First-principles data

DFT (r2SCAN) gives Li7N2At (space group R3m, No. 160) an energy above the hull (EAH) of 0.0 meV per atom, a ρ of 3.39 g/cm³ and a formation energy with SOC of -0.590 eV/atom.
DFT (r2SCAN) gives sodium strontium vanadium sulfide (NaSrVS4) (space group P21/m, No. 11) an energy above the hull (EAH) of 17 meV per atom, a cohesive energy (E_coh) of 4.25 eV/atom and a ρ of 2.86 g/cm³.
r²SCAN+rVV10 predicts that VHSeS (space group R3m) has an energy above the hull (EAH) of 88 meV per atom, a cohesive energy (E_coh) of 3.93 eV/atom and a ρ of 4.78 g/cm³.
DFT (r2SCAN) predicts that sodium aluminum tin oxide (Na2Al2SnO6) (space group P-31m, No. 162) has an energy above the hull (EAH) of 57 meV per atom, a cohesive energy (E_coh) of 5.19 eV/atom, a ρ of 4.19 g/cm³ and a formation energy with SOC of -2.497 eV/atom.
r²SCAN+rVV10 gives rubidium cerium samarium sulfide (Rb3CeSm3S8) (space group R-3m, No. 166) (remark: 4f levels left out) an energy above the hull (EAH) of 27 meV per atom and a ρ of 4.08 g/cm³.
DFT (r2SCAN) gives scandium plutonium oxide (ScPuO5) (space group C2/c, No. 15) an energy above the hull (EAH) of 113 meV per atom, a cohesive energy (E_coh) of 5.87 eV/atom, a ρ of 6.29 g/cm³ and a formation energy with SOC of -2.892 eV/atom.
r²SCAN+U gives sodium tin molybdenum fluoride (NaSnMoF6) (space group P-31c, No. 163) an energy above the hull (EAH) of 53 meV per atom, a ρ of 4.20 g/cm³ and a formation energy with SOC of -2.681 eV/atom.
r²SCAN+rVV10 predicts that LaAmI4 (space group C2/c) has an energy above the hull (EAH) of 0.0 meV per atom, a cohesive energy (E_coh) of 3.75 eV/atom, a ρ of 6.50 g/cm³ and a formation energy with SOC of -1.584 eV/atom.
r²SCAN+U gives CrZnSi4O10 (space group P4/ncc, No. 130) an energy above the hull (EAH) of 88 meV per atom and a ρ of 3.36 g/cm³.
r²SCAN+rVV10 gives CO2 (space group P42/mnm) an energy above the hull (EAH) of 9 meV per atom, a cohesive energy (E_coh) of 5.84 eV/atom and a ρ of 1.81 g/cm³. In experiments on CO2 (cubic, Pa-3), the density is 1.56 g/cm³ (194 K).
DFT (r2SCAN) predicts that TaON (tantalum oxide nitride) (space group C2/m, No. 12) has an energy above the hull (EAH) of 42 meV per atom, a cohesive energy (E_coh) of 7.33 eV/atom, a ρ of 8.68 g/cm³ and a formation energy with SOC of -2.131 eV/atom.
r²SCAN+rVV10 gives sodium thallium neptunium telluride (Na2TlNp3Te6) (space group C2/m, No. 12) an energy above the hull (EAH) of 8 meV per atom, a cohesive energy (E_coh) of 4.09 eV/atom, a ρ of 7.02 g/cm³ and a formation energy with SOC of -1.142 eV/atom.